Cd₃Y (Cmcm, No. 63) by r2SCAN => resistivity at 300 K (a) 27 μΩ cm, resistivity at 300 K (b) 19 μΩ cm, resistivity at 300 K (c) 15 μΩ cm
Pd₄CaSi₂ (P4₂/mnm, No. 136) by r2SCAN => resistivity at 300 K (a) 26 μΩ cm, resistivity at 300 K (c) 17 μΩ cm
Pt₂DySi (Pnma, No. 62) by r2SCAN => resistivity at 300 K (a) 97 μΩ cm, resistivity at 300 K (b) 58 μΩ cm, resistivity at 300 K (c) 60 μΩ cm
Pt₃NiLa₂Si₄ (P4̄m2, No. 115) by PBEsol + SOC => resistivity at 300 K (a) 40 μΩ cm, resistivity at 300 K (c) 160 μΩ cm